Computed values

We ran AM05 on TaV2Ni6Cd3 [No. 65] and found that its density of states within about 0.4 eV of the Fermi level is 0.840 states/eV per atom.

When TaPTe [C2/m] is calculated with vdW-DF-C09, the density of states within about 0.4 eV of the Fermi level is 0.440 states/eV per atom.

When aluminum-site mercury (Hg_Al) (2-fold site) in FeAl5 [No. 140] (1 of 40 replaced) is calculated with MVS, the density of states within about 0.4 eV of the Fermi level is 0.539 states/eV per atom.

When Cr8Al3B [P422] is calculated with BLYP, the density of states within about 0.4 eV of the Fermi level is 0.957 states/eV per atom.

We ran WC on Sb substituting for Pt in fluorite-type PtSn2 [Fm-3m] (1 in 8) (remark: doubtful) and found that its density of states within about 0.4 eV of the Fermi level is 0.502 states/eV per atom.

When Rb4PtP2 [No. 12] is calculated with DFT (PBEsol), the density of states within about 0.4 eV of the Fermi level is 0.693 states/eV per atom.

We ran rVV10+SOC on NiCoS2 [P-4m2] (+1.5% uniaxial strain along [100]) and found that its density of states within about 0.4 eV of the Fermi level is 1.039 states/eV per atom, its largest spin moment on one atom is 1.238 μB and its largest orbital moment on one atom, in size is 0.044 μB.

When Zr2Pt2Se7Te [P3m1] (+1.5% uniaxial strain along [1-100]) is calculated with r2SCAN+rVV10, the density of states within about 0.4 eV of the Fermi level is 0.215 states/eV per atom.

We ran vdW-DF3-opt1 on Ti3TaMn4 [No. 47] and found that its density of states within about 0.4 eV of the Fermi level is 1.084 states/eV per atom.

We ran DFT (r2SCAN) on SrCa3Au8Al4 [Imm2] and found that its density of states within about 0.4 eV of the Fermi level is 0.385 states/eV per atom and its energy of mixing from CaAu2Al and SrAu2Al in the P63/mmc structure is 9.709 meV/atom.

We ran LDA+U on spinel MgTi2O4 (+3% (110) biaxial strain, out-of-plane dimension fixed) and found that its density of states within about 0.4 eV of the Fermi level is 0.599 states/eV per atom.

When aluminum-site lead (Pb_Al) in L21 ZrCo2Al (1 of 8 replaced) is calculated with DFT (PBEsol), the density of states within about 0.4 eV of the Fermi level is 0.580 states/eV per atom, the spin polarisation near the Fermi level is 31.58 %, the net spin moment of the cell is 8.898 μB and the largest spin moment on one atom is 0.712 μB.